Calculated properties

formula; symmetry; case; functional; band gap of the paramagnetic state from DMFT [eV]; largest persistent on-site moment along one axis in the paramagnetic DMFT solution [μB]; max. local √⟨m_z²⟩ (DMFT) [μB]
tetragonal Ca2TiVN4; P4mm, #99; double counting: following, bands: r2scan, kelvin: 600; r²SCAN+DMFT at 600 K, paramagnetic; 0.0; 0.77; 1.66